crystal	space group	case	theory	result
CuBa	P6_3/mmc	spin-orbit: if heavy	r²SCAN with the coupling to phonons	r2SCAN electronic specific heat coefficient γ, including any spin-orbit correction 2.42 mJ/(mol K²)
RhLaCa2	Cmcm	-	r²SCAN with the coupling to phonons	r2SCAN electronic specific heat coefficient γ, including any spin-orbit correction 4.27 mJ/(mol K²)
Hf3AlC	Cmcm	-	Eliashberg theory (on r²SCAN's linear response, with PBEsol's spin-orbit correction)	r2SCAN electronic specific heat coefficient γ, including any spin-orbit correction 7.77 mJ/(mol K²); Tc (anisotropic Eliashberg, r2SCAN, any SOC correction included) 0.2 K; electron-phonon mass enhancement parameter λ 0.37; isotropic Eliashberg Tc (r2SCAN, SOC-corrected where applicable) 0.2 K; r2SCAN London penetration depth λL in the clean limit, including any SOC correction 57 nm; coherence length ξ of the defect-free superconductor from r2SCAN, with any correction for spin-orbit interaction 2887 nm
Nb2Ti	P2_1/m	spin-orbit: if heavy	r²SCAN with the coupling to phonons	r2SCAN electronic specific heat coefficient γ, including any spin-orbit correction 19.14 mJ/(mol K²)
Al2Y6N	Fm-3m	-	r²SCAN with the coupling to phonons	r2SCAN electronic specific heat coefficient γ, including any spin-orbit correction 31.75 mJ/(mol K²)
AlTiLiB6	P6mm	spin-orbit: if heavy	r²SCAN with the coupling to phonons	r2SCAN electronic specific heat coefficient γ, including any spin-orbit correction 5.38 mJ/(mol K²)
Nb3W	Immm	-	Eliashberg theory (on r²SCAN's linear response, with PBEsol's spin-orbit correction)	r2SCAN electronic specific heat coefficient γ, including any spin-orbit correction 17.22 mJ/(mol K²); Tc (anisotropic Eliashberg, r2SCAN, any SOC correction included) 5.5 K; electron-phonon mass enhancement parameter λ 0.75; superconducting Tc within the isotropic approximation to Eliashberg theory 5.1 K; relative width of the superconducting gap distribution on the Fermi surface in r2SCAN, with any spin-orbit coupling correction 40 %; r2SCAN London penetration depth λL in the clean limit, including any SOC correction 38 nm
Al2ScGe	I4/mmm	-	r²SCAN with the coupling to phonons	r2SCAN electronic specific heat coefficient γ, including any spin-orbit correction 3.24 mJ/(mol K²)
Ni2Si	I4/mmm	-	r²SCAN with the coupling to phonons	r2SCAN electronic specific heat coefficient γ, including any spin-orbit correction 3.10 mJ/(mol K²)
CuMg2Ac	Cmcm	-	Eliashberg theory (on r²SCAN's linear response, with PBEsol's spin-orbit correction)	r2SCAN electronic specific heat coefficient γ, including any spin-orbit correction 6.78 mJ/(mol K²); Tc (anisotropic Eliashberg, r2SCAN, any SOC correction included) 0.0 K; electron-phonon mass enhancement parameter λ 0.35; isotropic Eliashberg Tc (r2SCAN, SOC-corrected where applicable) 0.0 K; r2SCAN λ⟨ω²⟩ with spin-orbit correction where applied 74 meV²; r2SCAN logarithmically averaged phonon energy ħω_log, with the spin-orbit coupling correction if any 10.1 meV
InSc2S	R-3m	-	r²SCAN with the coupling to phonons	r2SCAN electronic specific heat coefficient γ, including any spin-orbit correction 6.10 mJ/(mol K²)
WV	Cmmm	-	Eliashberg theory (on r²SCAN's linear response, with PBEsol's spin-orbit correction)	r2SCAN electronic specific heat coefficient γ, including any spin-orbit correction 6.99 mJ/(mol K²); Tc (anisotropic Eliashberg, r2SCAN, any SOC correction included) 1.3 K; λep (r2SCAN, with any SOC correction) 0.48; isotropic Eliashberg Tc (r2SCAN, SOC-corrected where applicable) 1.1 K; r2SCAN London penetration depth λL in the clean limit, including any SOC correction 35 nm; coherence length ξ of the defect-free superconductor from r2SCAN, with any correction for spin-orbit interaction 429 nm